Calculated properties

| formula | symmetry | system | functional | remark | result |
|---|---|---|---|---|---|
| rhombohedral N$_{2}$SiZn | R$\bar{3}$m | +0.8% [0001] uniaxial strain | GGA-PBEsol | - | m$_{h}$* (harmonic average over directions) 0.665 m0; strain energy 0.754 meV atom⁻¹; uniaxial stress σ (positive in tension) 3.707 GPa |
| monoclinic Cl$_{2}$CsI$_{2}$KPd | P2/m | - | HISS | - | m$_{h}$* (harmonic average over directions) 1.229 m0; Voigt–Reuss–Hill shear modulus 5.61 GPa; Young's modulus (Voigt–Reuss–Hill average) 14.12 GPa; highest Gamma-point phonon wavenumber of the calculated cell 322.9 1/cm; Poisson's ratio (Voigt–Reuss–Hill average) 0.258; v$_{L}$ (polycrystal) 2.147 km/s |
| orthorhombic BiNbO$_{4}$ | Cmc2$_{1}$ | - | GGA-PBEsol | - | m$_{h}$* (harmonic average over directions) 1.442 m0; median optical excitation energy 5.486 eV |
| monoclinic ordered Ba$_{2}$CdAs$_{1.5}$P$_{0.5}$ | Cm | - | r²SCAN | doubtful | m$_{h}$* (harmonic average over directions) 0.471 m0 |
| FrRuF₆ | R3̄, rhombohedral | - | HISS | doubtful | m$_{h}$* (harmonic average over directions) 9.177 m0 |
| monoclinic GeO$_{7}$Sc$_{2}$Si | Cm | - | optB86b-vdW | doubtful | m$_{h}$* (harmonic average over directions) 2.878 m0 |
| orthorhombic ordered AlAs$_{0.5}$Sb$_{0.5}$ | Aem2 | - | r²SCAN | doubtful | m$_{h}$* (harmonic average over directions) 0.364 m0 |
| tetragonal BaGa$_{2}$N$_{4}$Si | I$\bar{4}$2m | - | TASK | - | m$_{h}$* (harmonic average over directions) 0.877 m0 |